| Compound | Space group | Theory | Result |
|---|---|---|---|
| ScPd5Si | P4/mmm | r²SCAN | volume of the unit cell (7 atoms) 108.1 Å³ |
| Cd7S2Se5 | Immm | PET-MAD-S 1.6 (machine-learned potential) | volume of the unit cell 619.7 Å³; number of atoms in the cell 28; volume per atom 22.13 Å³ |
| La3CeO6 | R-3 | r²SCAN+U | volume of the unit cell (hexagonal axes) 1097 Å³; number of formula units Z 6 |
| RhAuCuZn | F-43m | r²SCAN+D3(BJ)+SOC | volume of the unit cell 216.6 Å³; number of formula units Z 4 |